At the HSE06 level, SrCu3O4 (space group Cmmm) (remark: doubtful; other calculations of this phase find no net moment) shows a net moment of 1.00 μB/formula unit.
According to r2SCAN, L12 FePt₃ (remark: not the ground state; doubtful) has a net moment of 4.80 μB/formula unit.
According to r2SCAN+rVV10, GdFeO3-type BaS₃Zr has a net moment of 0.00 μB/formula unit.
According to r2SCAN, LaNiGa₂ intermetallic (space group Cmmm) has a net moment of 0.00 μB/formula unit.
At the r2SCAN+rVV10 level, VTc3O8Cl4 (space group Pm) shows a net moment of 0.01 μB/formula unit.
At the r2SCAN+U level, NiO₃Se (space group Pnma) shows a net moment of 0.00 μB/formula unit.
At the HSE06 level, hexagonal La₂O₃ (space group P3̄m1) shows a net moment of 0.00 μB/formula unit.
According to r2SCAN, the chromium manganese iron boride Cr₂MnFe₂B₂ (space group Amm2) has a net moment of 7.46 μB/formula unit.
According to PBEsol+SOC, GeNdSi (space group Cmcm) (remark: another spin order may be lower) has a net moment of 3.21 μB/formula unit.
At the HSE06+D3 level, SbScTe₃ (space group Pnma) shows a net moment of 0.00 μB/formula unit.
According to r2SCAN+U+rVV10, CrICl2 (space group C2/m) has a net moment of 0.00 μB/formula unit.
According to PBEsol, the iron germanide Fe₂Ge (space group P6̄2m) has a net moment of 4.06 μB/formula unit.